First-principles data

GaN₃Sr₃ (P6₃/m, hexagonal) was studied in r2SCAN meta-GGA, where its constant-volume heat capacity at 50 K equals 35.7 J/(mol K), its constant-volume heat capacity at 100 K equals 82.6 J/(mol K), its constant-volume heat capacity at 200 K equals 129.5 J/(mol K), its constant-volume heat capacity at 298 K equals 149.8 J/(mol K), its constant-volume heat capacity at 600 K equals 167.3 J/(mol K) and its constant-volume heat capacity at 1000 K equals 172.2 J/(mol K). Within r2SCAN meta-GGA, Cs2ThF6 (Immm) is found to have a constant-volume heat capacity at 50 K of 74.7 J/(mol K), a constant-volume heat capacity at 100 K of 133.2 J/(mol K), a constant-volume heat capacity at 200 K of 187.2 J/(mol K), a constant-volume heat capacity at 298 K of 205.2 J/(mol K), a constant-volume heat capacity at 600 K of 219.6 J/(mol K) and a constant-volume heat capacity at 1000 K of 222.3 J/(mol K). Ag₂Al₇Ca₃ (R-3m, rhombohedral) was studied in r2SCAN meta-GGA, where its constant-volume heat capacity at 50 K equals 65 J/(mol K), its constant-volume heat capacity at 100 K equals 169 J/(mol K), its constant-volume heat capacity at 200 K equals 253 J/(mol K), its constant-volume heat capacity at 298 K equals 277 J/(mol K), its constant-volume heat capacity at 600 K equals 294 J/(mol K) and its constant-volume heat capacity at 1000 K equals 298 J/(mol K). CuIrNi₂O₆ (R3, rhombohedral) was studied in r2SCAN+U, where its constant-volume heat capacity at 50 K equals 20 J/(mol K), its constant-volume heat capacity at 100 K equals 69 J/(mol K), its constant-volume heat capacity at 200 K equals 151 J/(mol K), its constant-volume heat capacity at 298 K equals 193 J/(mol K), its constant-volume heat capacity at 600 K equals 233 J/(mol K) and its constant-volume heat capacity at 1000 K equals 243 J/(mol K). Within r2SCAN meta-GGA, Ca5Al2Si2N8 (Pbcn) is found to have a constant-volume heat capacity at 50 K of 27 J/(mol K), a constant-volume heat capacity at 100 K of 109 J/(mol K), a constant-volume heat capacity at 200 K of 231 J/(mol K), a constant-volume heat capacity at 298 K of 301 J/(mol K), a constant-volume heat capacity at 600 K of 382 J/(mol K) and a constant-volume heat capacity at 1000 K of 408 J/(mol K). Within r2SCAN meta-GGA, BiScO3 (R-3) is found to have a constant-volume heat capacity at 50 K of 20.0 J/(mol K), a constant-volume heat capacity at 100 K of 47.5 J/(mol K), a constant-volume heat capacity at 200 K of 86.5 J/(mol K), a constant-volume heat capacity at 298 K of 103.5 J/(mol K), a constant-volume heat capacity at 600 K of 118.5 J/(mol K) and a constant-volume heat capacity at 1000 K of 122.5 J/(mol K). Within r2SCAN meta-GGA, NZnZr₃ (Cmcm, orthorhombic) is found to have a constant-volume heat capacity at 50 K of 24.5 J/(mol K), a constant-volume heat capacity at 100 K of 64.5 J/(mol K), a constant-volume heat capacity at 200 K of 98.0 J/(mol K), a constant-volume heat capacity at 298 K of 110.5 J/(mol K), a constant-volume heat capacity at 600 K of 120.5 J/(mol K) and a constant-volume heat capacity at 1000 K of 123.0 J/(mol K). Within r2SCAN meta-GGA, O₁₂RhY₆ (R-3, rhombohedral) is found to have a constant-volume heat capacity at 50 K of 51 J/(mol K), a constant-volume heat capacity at 100 K of 154 J/(mol K), a constant-volume heat capacity at 200 K of 304 J/(mol K), a constant-volume heat capacity at 298 K of 378 J/(mol K), a constant-volume heat capacity at 600 K of 445 J/(mol K) and a constant-volume heat capacity at 1000 K of 464 J/(mol K). Within r2SCAN meta-GGA, rhombohedral FGdO is found to have a constant-volume heat capacity at 50 K of 10.8 J/(mol K), a constant-volume heat capacity at 100 K of 30.0 J/(mol K), a constant-volume heat capacity at 200 K of 53.4 J/(mol K), a constant-volume heat capacity at 298 K of 63.3 J/(mol K), a constant-volume heat capacity at 600 K of 71.7 J/(mol K) and a constant-volume heat capacity at 1000 K of 73.5 J/(mol K). Within r2SCAN+rVV10, CsPrZnTe3 (Cmcm) is found to have a constant-volume heat capacity at 50 K of 87.0 J/(mol K), a constant-volume heat capacity at 100 K of 126.6 J/(mol K), a constant-volume heat capacity at 200 K of 143.4 J/(mol K), a constant-volume heat capacity at 298 K of 146.4 J/(mol K), a constant-volume heat capacity at 600 K of 148.8 J/(mol K) and a constant-volume heat capacity at 1000 K of 149.4 J/(mol K). Within r2SCAN meta-GGA, F₁₀FrY₃ (Fm-3m, cubic) is found to have a constant-volume heat capacity at 50 K of 56 J/(mol K), a constant-volume heat capacity at 100 K of 154 J/(mol K), a constant-volume heat capacity at 200 K of 266 J/(mol K), a constant-volume heat capacity at 298 K of 307 J/(mol K), a constant-volume heat capacity at 600 K of 337 J/(mol K) and a constant-volume heat capacity at 1000 K of 344 J/(mol K). half-Heusler CoSnTa was studied in r2SCAN meta-GGA, where its constant-volume heat capacity at 50 K equals 16.8 J/(mol K), its constant-volume heat capacity at 100 K equals 43.5 J/(mol K), its constant-volume heat capacity at 200 K equals 63.9 J/(mol K), its constant-volume heat capacity at 298 K equals 69.6 J/(mol K), its constant-volume heat capacity at 600 K equals 73.5 J/(mol K) and its constant-volume heat capacity at 1000 K equals 74.4 J/(mol K). Within r2SCAN meta-GGA, CdGe₂O₅ (P-1, triclinic) is found to have a constant-volume heat capacity at 50 K of 23.2 J/(mol K), a constant-volume heat capacity at 100 K of 60.8 J/(mol K), a constant-volume heat capacity at 200 K of 115.2 J/(mol K), a constant-volume heat capacity at 298 K of 146.4 J/(mol K), a constant-volume heat capacity at 600 K of 181.6 J/(mol K) and a constant-volume heat capacity at 1000 K of 192.8 J/(mol K). CuAu-ordered GaAs₀.₅P₀.₅ was studied in r2SCAN meta-GGA, where its constant-volume heat capacity at 50 K equals 11.0 J/(mol K), its constant-volume heat capacity at 100 K equals 25.4 J/(mol K), its constant-volume heat capacity at 200 K equals 40.0 J/(mol K), its constant-volume heat capacity at 298 K equals 45.0 J/(mol K), its constant-volume heat capacity at 600 K equals 48.6 J/(mol K) and its constant-volume heat capacity at 1000 K equals 49.4 J/(mol K). AuK₂P (Cmcm, orthorhombic) was studied in r2SCAN+rVV10, where its constant-volume heat capacity at 50 K equals 46.4 J/(mol K), its constant-volume heat capacity at 100 K equals 74.0 J/(mol K), its constant-volume heat capacity at 200 K equals 90.8 J/(mol K), its constant-volume heat capacity at 298 K equals 95.6 J/(mol K), its constant-volume heat capacity at 600 K equals 98.8 J/(mol K) and its constant-volume heat capacity at 1000 K equals 99.2 J/(mol K). Within r2SCAN+rVV10, Br₁₀PdY₆ (P-1, triclinic) is found to have a constant-volume heat capacity at 50 K of 197 J/(mol K), a constant-volume heat capacity at 100 K of 328 J/(mol K), a constant-volume heat capacity at 200 K of 396 J/(mol K), a constant-volume heat capacity at 298 K of 411 J/(mol K), a constant-volume heat capacity at 600 K of 420 J/(mol K) and a constant-volume heat capacity at 1000 K of 423 J/(mol K). full-Heusler GeRu₂Ti was studied in r2SCAN meta-GGA, where its constant-volume heat capacity at 50 K equals 13.6 J/(mol K), its constant-volume heat capacity at 100 K equals 50.4 J/(mol K), its constant-volume heat capacity at 200 K equals 82.4 J/(mol K), its constant-volume heat capacity at 298 K equals 91.2 J/(mol K), its constant-volume heat capacity at 600 K equals 97.6 J/(mol K) and its constant-volume heat capacity at 1000 K equals 98.8 J/(mol K). MnPS3 (R-3) was studied in r2SCAN+rVV10, where its constant-volume heat capacity at 50 K equals 24.0 J/(mol K), its constant-volume heat capacity at 100 K equals 58.5 J/(mol K), its constant-volume heat capacity at 200 K equals 92.5 J/(mol K), its constant-volume heat capacity at 298 K equals 106.5 J/(mol K), its constant-volume heat capacity at 600 K equals 119.5 J/(mol K) and its constant-volume heat capacity at 1000 K equals 122.5 J/(mol K). zero-dimensional perovskite Br₆Cs₄Pb was studied in r2SCAN+rVV10, where its constant-volume heat capacity at 50 K equals 199 J/(mol K), its constant-volume heat capacity at 100 K equals 251 J/(mol K), its constant-volume heat capacity at 200 K equals 268 J/(mol K), its constant-volume heat capacity at 298 K equals 272 J/(mol K), its constant-volume heat capacity at 600 K equals 274 J/(mol K) and its constant-volume heat capacity at 1000 K equals 274 J/(mol K). Within r2SCAN+rVV10, F₂NiS₆ (C2/m, monoclinic) is found to have a constant-volume heat capacity at 50 K of 49.5 J/(mol K), a constant-volume heat capacity at 100 K of 103.5 J/(mol K), a constant-volume heat capacity at 200 K of 164.7 J/(mol K), a constant-volume heat capacity at 298 K of 191.7 J/(mol K), a constant-volume heat capacity at 600 K of 215.1 J/(mol K) and a constant-volume heat capacity at 1000 K of 220.5 J/(mol K). FeGa₂O₁₂P₃ (C2, monoclinic) was studied in r2SCAN+U, where its constant-volume heat capacity at 50 K equals 58 J/(mol K), its constant-volume heat capacity at 100 K equals 126 J/(mol K), its constant-volume heat capacity at 200 K equals 223 J/(mol K), its constant-volume heat capacity at 298 K equals 288 J/(mol K), its constant-volume heat capacity at 600 K equals 385 J/(mol K) and its constant-volume heat capacity at 1000 K equals 423 J/(mol K). Within r2SCAN+rVV10, Cl₉Cs₃In₂ (R-3c, rhombohedral) is found to have a constant-volume heat capacity at 50 K of 161 J/(mol K), a constant-volume heat capacity at 100 K of 256 J/(mol K), a constant-volume heat capacity at 200 K of 318 J/(mol K), a constant-volume heat capacity at 298 K of 333 J/(mol K), a constant-volume heat capacity at 600 K of 346 J/(mol K) and a constant-volume heat capacity at 1000 K of 347 J/(mol K). Within r2SCAN meta-GGA, SrCaGa4O8 (Imm2) is found to have a constant-volume heat capacity at 50 K of 55 J/(mol K), a constant-volume heat capacity at 100 K of 127 J/(mol K), a constant-volume heat capacity at 200 K of 217 J/(mol K), a constant-volume heat capacity at 298 K of 267 J/(mol K), a constant-volume heat capacity at 600 K of 323 J/(mol K) and a constant-volume heat capacity at 1000 K of 339 J/(mol K). Within r2SCAN meta-GGA, BaO₃PtSr (C2/m, monoclinic) is found to have a constant-volume heat capacity at 50 K of 37.2 J/(mol K), a constant-volume heat capacity at 100 K of 76.8 J/(mol K), a constant-volume heat capacity at 200 K of 114.6 J/(mol K), a constant-volume heat capacity at 298 K of 129.6 J/(mol K), a constant-volume heat capacity at 600 K of 144.0 J/(mol K) and a constant-volume heat capacity at 1000 K of 147.6 J/(mol K).